Ir₃ScB (Pm-3m, cubic)
functional: PBEsol + SOC
vF,rms: 0.44 ×10⁶ m/s
ω_log: 13 meV
root-mean-square phonon energy ħω_2 weighted by electron–phonon coupling: 19 meV
product λ⟨ω²⟩ of electron-phonon coupling strength and mean-square phonon energy: 130 meV²
λ-weighted median phonon energy: 12 meV
highest phonon energy ħω_max: 97 meV

CoTbSi₃ (I4mm, tetragonal)
functional: r2SCAN
vF,rms: 0.59 ×10⁶ m/s
ω_log: 24 meV
root-mean-square phonon energy ħω_2 weighted by electron–phonon coupling: 30 meV
product λ⟨ω²⟩ of electron-phonon coupling strength and mean-square phonon energy: 310 meV²
λ-weighted median phonon energy: 24 meV
highest phonon energy ħω_max: 53 meV

Rh₂Sm₃ (R-3, rhombohedral)
functional: r2SCAN
vF,rms: 0.25 ×10⁶ m/s
ω_log: 7.8 meV
root-mean-square phonon energy ħω_2 weighted by electron–phonon coupling: 9.2 meV
product λ⟨ω²⟩ of electron-phonon coupling strength and mean-square phonon energy: 46 meV²
λ-weighted median phonon energy: 7.7 meV
highest phonon energy ħω_max: 18 meV

Sn₂CuZr (P4/nmm, tetragonal)
functional: PBEsol + SOC
vF,rms: 0.51 ×10⁶ m/s
ω_log: 12 meV
root-mean-square phonon energy ħω_2 weighted by electron–phonon coupling: 15 meV
product λ⟨ω²⟩ of electron-phonon coupling strength and mean-square phonon energy: 110 meV²
λ-weighted median phonon energy: 13 meV
highest phonon energy ħω_max: 27 meV